DFT results

| crystal | space group | method | result |
|---|---|---|---|
| HfZrV2O8 | Pm | DFT (PBEsol) | unit cell volume 208.2 Å³; number of atoms in the cell 12; volume per atom 17.35 Å³ |
| B1 CaS | - | DFT (PBEsol) | unit cell volume 179.3 Å³; number of formula units Z 4; volume per atom 22.41 Å³ |
| YGaAl2N4 | P-42m | DFT (PBE) | unit cell volume (8 atoms) 102.4 Å³ |
| V3Al | P4/mmm | DFT (r2SCAN) | cell volume 56.80 Å³; number of formula units Z 1 |
| Ca2N | R-3m | revPBE | conventional cell volume (hexagonal axes) 218.4 Å³; number of atoms in the cell 9; volume per atom 24.26 Å³ |
| Rb2Ac2SeS3 | P3m1 | r2SCAN+rVV10 | unit cell volume 266.6 Å³; number of formula units Z 1 |
| Ta2Al3 | P4/m | DFT (r2SCAN) | cell volume V (Z = 2) 162.0 Å³; volume per atom 16.20 Å³ |
| BN | F-43m | rev-vdW-DF2 | unit cell volume (Z = 4) 47.46 Å³ |
| NbPdGe | P-62m | hybrid DFT (HSE06) | volume of the conventional unit cell 141.4 Å³; number of atoms in the cell 9 |
| NaLiAuSb | Pmmn | r2SCAN+rVV10 | cell volume 360.8 Å³; number of formula units Z 4 |
| AgBiO3 | R-3 | DFT (r2SCAN) | cell volume (hexagonal axes) 441.6 Å³; number of atoms in the cell 30 |
| C8H10N6O2 | P21/c | r2SCAN+rVV10 | unit cell volume 466.4 Å³; number of formula units Z 2 |
| SrAl2HfO6 | I-42m | SevenNet-0 (machine-learned potential) | volume of the unit cell 206.7 Å³; number of formula units Z 2 |
| Nb4CoPt3Al4 | Pm | DFT (PBEsol) | conventional cell volume (12 atoms) 182.9 Å³ |
| SrAuIn | Pnma | DFT (r2SCAN) | unit cell volume 315.6 Å³; number of formula units Z 4; volume per atom 26.30 Å³ |
| Li2AgI3 | Cmc2_1 | hybrid DFT (HSE06) | cell volume V 812.9 Å³; number of formula units Z 4 |